Calculated properties

compound, symmetry, case, functional, remark, result
orthorhombic BaPRh, No. 64, -, r2SCAN, -, second-order elastic constant C11 87.4 GPa; second-order elastic constant C12 34.6 GPa; second-order elastic constant C13 34.6 GPa; second-order elastic constant C22 184 GPa; second-order elastic constant C23 94.1 GPa; second-order elastic constant C33 182 GPa
Cmcm TiSi2(010) on Pm-3m KZnF3(100), -, -, r2SCAN+rVV10, this method failed a lab check: work of separation, work of separation 1.39 J/m2
La2Pt4In5, Fmmm, -, r2SCAN, "metallic, and in good metals electrons carry most of the heat", "Pugh's ductility index (B/G) 3.13; longitudinal wave velocity 3.71 km s⁻¹; transverse sound velocity 1.75 km s⁻¹; average sound velocity 1.97 km s⁻¹; Debye temperature θ_D 207 K; κ_ph,min 0.50 W/(m K)"
K4Pa3NpO12, Im-3m, -, r2SCAN, -, electron density-of-states effective mass 28 m_e; conduction-band effective DOS at room temperature 3.8e+21 cm⁻³; energy separation to the next conduction band of the same spin 0.00 eV; density-of-states mass m_d* for holes 17 m_e; valence-band effective DOS at room temperature 1.8e+21 cm⁻³; energy offset ΔE to the next same-spin valence band 0.49 eV
hexagonal Ge3Sm2Zn6(11-21), No. 189, "outermost layer half a plane of Zn, subsurface 4 Zn", r2SCAN, -, workfunction 3.88 eV
hexagonal CaRh2Si, No. 194, -, r2SCAN, -, imaginary part of the interband dielectric function at 3 eV 8.0; imaginary part of the interband dielectric function at 5 eV 4.9
cubic Cu4InY, No. 216, electrons, HSE06 + spin-orbit coupling, -, Seebeck coefficient at room temperature and a carrier concentration of 1e+18 cm⁻³ 6 μV K⁻¹; Seebeck coefficient at room temperature and a carrier concentration of 1e+19 cm⁻³ -5 μV K⁻¹; Seebeck coefficient at room temperature and a carrier concentration of 1e+20 cm⁻³ -40 μV K⁻¹
"Pm-3m TbHg(110) on Fm-3m MgO(100), fit 2", -, -, r2SCAN+rVV10 with HSE06 band edges, this method failed a lab check: a barrier's change between two metals on one substrate; 4f levels left out, Φ_Bn 1.95 eV; Φ_Bp 4.75 eV